Calculated properties

r2SCAN+rVV10 run on PuH₂Br₆ (C2/c, monoclinic) finished: net moment = 0.00 μB per formula unit